Calculated properties

graphite (C) in P6$_3$/mmc, hexagonal, freestanding sheet, 1 monolayer
functional: LDA
cleavage energy: 0.18 J/m²

NiCo$_2$FeSe$_4$ in I$\bar{4}$, tetragonal
functional: r²SCAN
volume: 20.7 Å³ per atom

Na$_3$TaS$_4$ in R3c, rhombohedral
functional: GGA-PBE
bulk modulus: 13 GPa

KAgHgTeSe in Cmc2$_1$, orthorhombic
functional: r2SCAN+rVV10
density: 6.14 g/cm³
energy above competing phases: 13 meV/atom
cohesive energy: 2.57 eV/atom

thortveitite-type Zn$_2$P$_2$O$_7$
functional: r²SCAN
mean electron effective mass: 0.44 electron masses

TaMn in Pm-3m
functional: r²SCAN
formation energy: -0.13 eV per atom

ordered TlI$_{0.5}$Cl$_{0.5}$ in Fm$\bar{3}$m, cubic, temperature: 300
functional: PET-OMAD, anharmonic (SCPH) (on a structure that the potential relaxed and DFT didn't)
lowest static frequency in the superlattice at 300 K by SCPH in a learned potential: 8 cm⁻¹
static frequency of the softest mode that doubles the cell at 300 K by SCPH in a learned potential: 18 cm⁻¹
anharmonicity σ at 300 K by SCPH in a learned potential: 0.58
vibrational free energy at 300 K by SCPH in a learned potential: -116.7 meV per atom
temperature from which it is stable by SCPH in a learned potential: 0.0 K

NbTiCN in P3m1, trigonal
functional: PET-OMat-S (machine-learned potential)
bulk modulus: 239 GPa

Ba$_2$SeCl$_2$ in P$\bar{3}$m1, trigonal
functional: HSE06
computed band gap: 4.28 eV

Sr$_6$GaGe in R$\bar{3}$, rhombohedral
functional: r²SCAN
density: 2.88 g/cm³
states at Fermi level: 0.762 per eV per atom

tetragonal GeS$_2$ in I$\bar{4}$2d, tetragonal
functional: HSE06
computed band gap: 3.57 eV
lab value: GeS2 (amorphous): optical gap 3.07 eV (298 K, Tauc gap)

LiCuGe in P6$_3$/mmc, hexagonal
functional: r²SCAN
volume: 13.9 Å³ per atom